Ga2TeSe2 (I41md) by r2SCAN+rVV10 -> unit cell volume (20 atoms) 565.6 Å³, volume per atom 28.28 Å³
W5N6 (P6322) by r2SCAN -> unit cell volume 231.0 Å³, number of atoms in the cell 22
Sr2Ag12Zn5 (R-3m) by r2SCAN -> unit cell volume (hexagonal axes, 57 atoms) 1083 Å³
RuCoNiCu (I-4m2) by PBEsol -> unit cell volume (Z = 2) 90.41 Å³
CrKr2F10 (R-3m) by r2SCAN+rVV10 -> unit cell volume (hexagonal axes) 666.9 Å³, number of formula units Z 3
C14H28N4O18S2V2 (P-1) by r2SCAN+rVV10 -> unit cell volume (Z = 1) 590.2 Å³
CaTi2Se5 (C2) by r2SCAN -> unit cell volume (48 atoms) 1201 Å³
Ni3S8 (R-3) by r2SCAN -> unit cell volume (hexagonal axes) 534.9 Å³, number of atoms in the cell 33
Ca3MgPd3 (Cmcm) by PBEsol -> unit cell volume (28 atoms) 626.4 Å³
Sc3YAl2N6 (P-3m1) by vdW-DF2 -> unit cell volume 137.9 Å³, number of atoms in the cell 12
Sc2TiAs3 (I4/mmm) by SCAN+rVV10 -> unit cell volume 229.4 Å³, number of atoms in the cell 12
zinc-blende SnC (F-43m) by SevenNet-0 (machine-learned potential) -> unit cell volume (Z = 4) 131.5 Å³
LaAuSe2 (C2/m) by LDA -> unit cell volume (Z = 2) 220.5 Å³
Y3In3AlGaN8 (Cm) by PET-OMAD-S (machine-learned potential) -> unit cell volume 393.7 Å³, number of atoms in the cell 32
BaHgCrF4 (Cccm) by r2SCAN+U -> unit cell volume 563.9 Å³, number of formula units Z 4, volume per atom 20.14 Å³
NbNiGe (Pnma) by PBEsol -> unit cell volume 167.1 Å³, number of atoms in the cell 12
VNbSe4 (Cmmm) by PBEsol -> unit cell volume 253.9 Å³, number of atoms in the cell 12
YScSn (P4/nmm) by HSE06 -> unit cell volume 158.5 Å³, number of atoms in the cell 6
YRh2Al2 (Fmmm) by PBEsol -> unit cell volume (20 atoms) 350.5 Å³
GaB2N3 (C2/m) by LDA -> unit cell volume 246.5 Å³, number of atoms in the cell 24
HfZrCrMo3 (R3m) by MS-PBEl -> unit cell volume (hexagonal axes) 309.2 Å³, number of atoms in the cell 18
neodymium(III) phosphate (C222) by PBEsol -> unit cell volume 862.8 Å³, number of formula units Z 10
titanium(IV) oxide (P6222) by AM05 -> unit cell volume (9 atoms) 177.2 Å³, volume per atom 19.69 Å³
Ba2PCl (R-3m) by r2SCAN+rVV10 -> unit cell volume (hexagonal axes, Z = 3) 417.5 Å³
AgIrO2 (R-3m) by HSE06 -> unit cell volume (hexagonal axes) 158.6 Å³, number of formula units Z 3
SrZrPd2Bi2 (R3m) by PBEsol -> unit cell volume (hexagonal axes, Z = 3) 446.7 Å³
Cs2CoSeSF (Cm) by r2SCAN+rVV10 -> unit cell volume 273.3 Å³, number of formula units Z 2, volume per atom 22.78 Å³
K2Au2ZrTe4 (C222) by r2SCAN -> unit cell volume 587.9 Å³, number of atoms in the cell 18
Ag4Al5 (P-1) by PET-MAD-S 1.6 (machine-learned potential) -> unit cell volume 147.2 Å³, number of formula units Z 1
TiFe2In (P4/mmm) by MS0 (remark: doubtful) -> unit cell volume 60.20 Å³, number of formula units Z 1, volume per atom 15.05 Å³
NbMo (Cmmm) by LDA -> unit cell volume (4 atoms) 64.50 Å³
Sc2O3 (R-3c) by HSE06 -> unit cell volume (hexagonal axes) 348.9 Å³, number of atoms in the cell 30, volume per atom 11.63 Å³